First-principles data

formula; symmetry; system; theory; remark; result
KLiCeO3; P21/m; -; r2SCAN; -; mean atomic volume 16.2 A^3/atom
BiIn2RuO8; Cmmm; -; r2SCAN; -; "Vzz(Bi) 39.5 ×10²¹ V/m²; η of the EFG at Bi 0.46; Bi quadrupolar coupling magnitude 403 MHz; highest nuclear quadrupole resonance frequency of bismuth 65.9 MHz; Vzz(In) -3.75 ×10²¹ V/m²; η of the EFG at In 0.01"
Tl2Sc2SnS6; C2/m; -; r2SCAN+rVV10 shifted to the HSE06 gap; -; "long-wavelength refractive index 2.67; electronic part of the relative permittivity (εel) 7.13; refractive index at 589 nm 2.99; double refraction at long wavelengths 0.046; birefringence at 589 nm 0.069; direct optical absorption onset E_onset at 1 μm⁻¹ 2.12 eV"
Zr32IrTe31; Cm; -; r2SCAN; -; bulk modulus K 88 GPa
ZrFe4Sn; F-43m; -; r2SCAN; -; "5p orbital population per Sn atom (occupied states) 3.3; tin 5p band centre (filled states only, Fermi level at zero) -3.47 eV"
Ag4PdF7; P1; -; r2SCAN shifted to the HSE06 gap; -; "long-wavelength refractive index 2.30; electronic part of the relative permittivity (εel) 5.30; refractive index at 589 nm 1.54; double refraction at long wavelengths 0.783; birefringence at 589 nm 0.660; direct optical absorption onset E_onset at 1 μm⁻¹ 1.47 eV"
MgAu2F12; P-4m2; -; r2SCAN+rVV10 shifted to the HSE06 gap; -; "long-wavelength refractive index 1.77; electronic part of the relative permittivity (εel) 3.12; refractive index at 589 nm 1.83; double refraction at long wavelengths 0.044; birefringence at 589 nm 0.066; Abbe no. 16"
Y3In3ZrSe8; R-3m; valence-band holes; r2SCAN + spin-orbit coupling; The undoped crystal's own electrons and holes change the coefficient by 10 μV/K or more up to 10¹⁸ per cm³ at 300 K, up to 10¹⁹ at 600 K and up to 10¹⁹ at 900 K, and the second set's often at heavier doping and lower temperature too. Those values hang on the gap, and on giving electrons and holes the same relaxation time. r2SCAN usually makes a gap too narrow. HSE06 gives these bands a gap of 0.48 eV; "(PF/τ)_max (300 K) 2.4 ×10¹⁰ W/(m K² s); (PF/τ)_max (600 K) 6.3 ×10¹⁰ W/(m K² s); (PF/τ)_max (900 K) 11 ×10¹⁰ W/(m K² s)"
CsPaPt2Sb2; P-3m1; -; r2SCAN+rVV10; -; mean ε2 over 800–2500 nm (interband only, no Drude term) 13
CuFeCrSe4; P4122; -; r2SCAN; -; "G-modulus 31.0 GPa; tensile modulus 81.8 GPa; Poisson's ratio σ 0.32; mass per unit volume 5.94 g/cm3; B 75.5 GPa; universal anisotropy 0.04"
Te-Ge-In-As glass (29 at.% Ge, 19 at.% In and 10 at.% As, balance Te); -; -; r2SCAN+rVV10; a learned potential made the glass; "mass density ρm 5.678 g/cm3; tensile modulus 33.157 GPa; average coordination number 3.243; mean nearest-neighbour bond distance 2.745 Å; ΔE_form -0.067 eV per atom"
Y6Ir2Ga; Immm; -; r2SCAN; -; total DOS at the Fermi energy calculated with SOC 0.67 per eV per atom